{"formula": "trigonal CaMg2As2", "sg": "P-3m1", "case": "free holes", "xc": "HSE06 + SOC", "Seebeck coefficient at 900 K (doping 1e+18 per cm³) [μV/K]": 606, "Seebeck coefficient at 900 K (doping 1e+19 per cm³) [μV/K]": 410, "Seebeck coefficient at 900 K (doping 1e+20 per cm³) [μV/K]": 230, "Seebeck coefficient at 900 K (doping 1e+21 per cm³) [μV/K]": 107}
{"formula": "K3(B12H12)Br", "sg": "R-3m", "case": "holes", "xc": "r2SCAN + SOC", "Seebeck coefficient at 900 K (doping 1e+18 per cm³) [μV/K]": 797, "Seebeck coefficient at 900 K (doping 1e+19 per cm³) [μV/K]": 599, "Seebeck coefficient at 900 K (doping 1e+20 per cm³) [μV/K]": 400, "Seebeck coefficient at 900 K (doping 1e+21 per cm³) [μV/K]": 200}
{"formula": "ThSiS", "sg": "I4/mmm", "case": "electrons", "xc": "HSE06 + SOC", "Seebeck coefficient at 900 K (doping 1e+18 per cm³) [μV/K]": 55, "Seebeck coefficient at 900 K (doping 1e+19 per cm³) [μV/K]": 55, "Seebeck coefficient at 900 K (doping 1e+20 per cm³) [μV/K]": 50}
{"formula": "KHC3O2", "sg": "P21/c", "case": "electrons", "xc": "HSE06 + SOC", "remark": "The electrons are so heavy that they may hop rather than move in bands, which the calculation assumes", "Seebeck coefficient at 900 K (doping 1e+18 per cm³) [μV/K]": -787, "Seebeck coefficient at 900 K (doping 1e+19 per cm³) [μV/K]": -589, "Seebeck coefficient at 900 K (doping 1e+20 per cm³) [μV/K]": -390, "Seebeck coefficient at 900 K (doping 1e+21 per cm³) [μV/K]": -185}
{"formula": "monoclinic Ba2GeSe4", "sg": "P21/m", "case": "n-type carriers", "xc": "r2SCAN + SOC", "Seebeck coefficient at 900 K (doping 1e+18 per cm³) [μV/K]": -633, "Seebeck coefficient at 900 K (doping 1e+19 per cm³) [μV/K]": -436, "Seebeck coefficient at 900 K (doping 1e+20 per cm³) [μV/K]": -245, "Seebeck coefficient at 900 K (doping 1e+21 per cm³) [μV/K]": -80}
{"formula": "orthorhombic Mg3CdO4", "sg": "Pmmm", "case": "free holes", "xc": "HSE06 + SOC", "Seebeck coefficient at 900 K (doping 1e+18 per cm³) [μV/K]": 722, "Seebeck coefficient at 900 K (doping 1e+19 per cm³) [μV/K]": 523, "Seebeck coefficient at 900 K (doping 1e+20 per cm³) [μV/K]": 326, "Seebeck coefficient at 900 K (doping 1e+21 per cm³) [μV/K]": 145}
{"formula": "ilmenite cadmium metatitanate", "sg": "R-3", "case": "free holes", "xc": "r2SCAN + SOC", "Seebeck coefficient at 900 K (doping 1e+18 per cm³) [μV/K]": 873, "Seebeck coefficient at 900 K (doping 1e+19 per cm³) [μV/K]": 674, "Seebeck coefficient at 900 K (doping 1e+20 per cm³) [μV/K]": 476, "Seebeck coefficient at 900 K (doping 1e+21 per cm³) [μV/K]": 278}
{"formula": "rhombohedral Sb8Te9", "sg": "R-3m", "case": "free holes", "xc": "HSE06 + SOC", "Seebeck coefficient at 900 K (doping 1e+20 per cm³) [μV/K]": 70}
{"formula": "monoclinic BaAgVS4", "sg": "P21/m", "case": "free holes", "xc": "HSE06 + SOC", "Seebeck coefficient at 900 K (doping 1e+18 per cm³) [μV/K]": 747, "Seebeck coefficient at 900 K (doping 1e+19 per cm³) [μV/K]": 548, "Seebeck coefficient at 900 K (doping 1e+20 per cm³) [μV/K]": 352, "Seebeck coefficient at 900 K (doping 1e+21 per cm³) [μV/K]": 166}
{"formula": "β-cryolite (sodium aluminum hexafluoride)", "sg": "Immm", "case": "free holes", "xc": "r2SCAN + SOC", "Seebeck coefficient at 900 K (doping 1e+18 per cm³) [μV/K]": 899, "Seebeck coefficient at 900 K (doping 1e+19 per cm³) [μV/K]": 701, "Seebeck coefficient at 900 K (doping 1e+20 per cm³) [μV/K]": 502, "Seebeck coefficient at 900 K (doping 1e+21 per cm³) [μV/K]": 304}
{"formula": "monoclinic NH4BeF3 (ammonium trifluoroberyllate)", "sg": "P21/c", "case": "free holes", "xc": "r2SCAN + SOC", "remark": "The holes are so heavy that they may hop rather than move in bands, which the calculation assumes", "Seebeck coefficient at 900 K (doping 1e+18 per cm³) [μV/K]": 895, "Seebeck coefficient at 900 K (doping 1e+19 per cm³) [μV/K]": 697, "Seebeck coefficient at 900 K (doping 1e+20 per cm³) [μV/K]": 499, "Seebeck coefficient at 900 K (doping 1e+21 per cm³) [μV/K]": 300}
{"formula": "tetragonal AgHg2GaS4", "sg": "I-42m", "case": "n-type carriers", "xc": "HSE06 + SOC", "Seebeck coefficient at 900 K (doping 1e+18 per cm³) [μV/K]": -383, "Seebeck coefficient at 900 K (doping 1e+19 per cm³) [μV/K]": -198, "Seebeck coefficient at 900 K (doping 1e+20 per cm³) [μV/K]": -71}
{"formula": "monoclinic Lu2Zr2O7", "sg": "C2/m", "case": "n-type carriers", "xc": "HSE06 + SOC", "Seebeck coefficient at 900 K (doping 1e+18 per cm³) [μV/K]": -545, "Seebeck coefficient at 900 K (doping 1e+19 per cm³) [μV/K]": -348, "Seebeck coefficient at 900 K (doping 1e+20 per cm³) [μV/K]": -164}
{"formula": "CaIn2O4", "sg": "Cmcm", "case": "holes", "xc": "HSE06 + SOC", "Seebeck coefficient at 900 K (doping 1e+18 per cm³) [μV/K]": 833, "Seebeck coefficient at 900 K (doping 1e+19 per cm³) [μV/K]": 635, "Seebeck coefficient at 900 K (doping 1e+20 per cm³) [μV/K]": 437, "Seebeck coefficient at 900 K (doping 1e+21 per cm³) [μV/K]": 243}
{"formula": "tetragonal Ag2CdGeO4", "sg": "I-4", "case": "n-type carriers", "xc": "r2SCAN + SOC", "remark": "The undoped crystal's own electrons and holes change the coefficient by 10 μV/K or more up to 10¹⁹ per cm³ at 300 K, up to 10²⁰ at 600 K and up to 10²⁰ at 900 K, and the second set's often at heavier doping and lower temperature too. Those values hang on the overlap, and on giving electrons and holes the same relaxation time. r2SCAN can close a real gap. HSE06 gives these bands a gap of 0.83 eV", "Seebeck coefficient at 900 K (doping 1e+18 per cm³) [μV/K]": -58, "Seebeck coefficient at 900 K (doping 1e+19 per cm³) [μV/K]": -60, "Seebeck coefficient at 900 K (doping 1e+20 per cm³) [μV/K]": -75}
{"formula": "soluble anhydrite (anhydrous calcium sulfate)", "sg": "P6222", "case": "n-type carriers", "xc": "HSE06 + SOC", "Seebeck coefficient at 900 K (doping 1e+18 per cm³) [μV/K]": -578, "Seebeck coefficient at 900 K (doping 1e+19 per cm³) [μV/K]": -380, "Seebeck coefficient at 900 K (doping 1e+20 per cm³) [μV/K]": -192, "Seebeck coefficient at 900 K (doping 1e+21 per cm³) [μV/K]": -63}